compound; symmetry; case; experiment; theory; remark; result
half-Heusler BiPdHo; -; C-on-Bi substitution (C_Bi); -; r2SCAN with HSE06 band edges; 4f levels left out; "transition level ε(0/1-) measured from the VBM 0.01 eV; transition level ε(0/1-) measured down from the CBM 0.13 eV"
zinc(II) sulfide; P3m1; Cu-on-Zn substitution (Cu_Zn), Wyckoff position 1b at (1/3, 2/3, 0.75); ZnS (phase not stated): defect level above the valence band 1.2 eV (for Cu, acceptor, approximate); r2SCAN with HSE06 band edges; further charges may be stable; "transition level ε(0/1-) measured from the VBM 1.20 eV; transition level ε(0/1-) measured down from the CBM 2.19 eV"
1T-hafnium disulphide; P3̄m1; P-on-S substitution (P_S); -; r2SCAN+rVV10 with HSE06 band edges; -; "transition level ε(0/1-) measured from the VBM 0.63 eV; transition level ε(0/1-) measured down from the CBM 1.23 eV"
La₄Si₂O₇S₃; I4₁/amd; antisite S on the Si sublattice (S_Si); -; r2SCAN with HSE06 band edges; further charges may be stable; "transition level ε(2+/0) measured from the VBM 1.47 eV; transition level ε(2+/0) measured down from the CBM 2.28 eV"
alpha-aluminium oxide; R3̄c; Cu–C defect pair (Cuᵢ–C_O); -; HSE06; "C_O–Cu_i(+5) can rearrange into a lower defect; C_O–Cu_i(+5) may not be converged; C_O–Cu_i(+4) may not be converged; the host may rearrange around C_O–Cu_i(+5); a level of C_O–Cu_i may be missing"; "transition level ε(5+/4+) measured from the VBM 1.14 eV; transition level ε(5+/4+) measured down from the CBM 6.96 eV"
Bi₂SrO₄; C2/m; Cl-on-O substitution (Cl_O), 4i site at (0.21, 0, 0.85); -; HSE06; further charges may be stable; "transition level ε(1+/1-) measured from the VBM 3.09 eV; transition level ε(1+/1-) measured down from the CBM 0.69 eV"
alpha-calcium difluoride; -; Cu interstitial defect (Cuᵢ); -; HSE06; -; "transition level ε(2+/1+) measured from the VBM 3.22 eV; transition level ε(2+/1+) measured down from the CBM 6.23 eV; transition level ε(1+/0) measured from the VBM 7.51 eV; transition level ε(1+/0) measured down from the CBM 1.93 eV; transition level ε(0/1-) measured from the VBM 7.67 eV; transition level ε(0/1-) measured down from the CBM 1.78 eV"
CaMgP2O7; P-1; interstitial H; -; HSE06; -; "transition level ε(1+/1-) measured from the VBM 4.41 eV; transition level ε(1+/1-) measured down from the CBM 2.80 eV"
Nb2MoO8; P1; Tm on Nb's site, site 1a at 0.37 0.13 0.26; -; HSE06; 4f levels left out; "transition level ε(2+/1+) measured from the VBM 0.52 eV; transition level ε(2+/1+) measured down from the CBM 2.78 eV"
Sn(PF6)F; P1; S on F's site, site 1a at 0.03 0.95 0.43; -; HSE06; further charges may be stable; "transition level ε(0/1-) measured from the VBM 2.35 eV; transition level ε(0/1-) measured down from the CBM 3.90 eV"
ordered Mg₀.₅Zn₀.₅SnAs₂; I4̄; missing As atom (v_As); -; r2SCAN+rVV10 with HSE06 band edges; -; "transition level ε(1+/0) measured from the VBM 0.30 eV; transition level ε(1+/0) measured down from the CBM 0.67 eV; transition level ε(0/1-) measured from the VBM 0.56 eV; transition level ε(0/1-) measured down from the CBM 0.41 eV"
Al₃AgAs₂Te₂; P4̄m2; missing As atom (v_As); -; DD-RSH-CAM; further charges may be stable; "transition level ε(1+/1-) measured from the VBM 0.46 eV; transition level ε(1+/1-) measured down from the CBM 1.26 eV"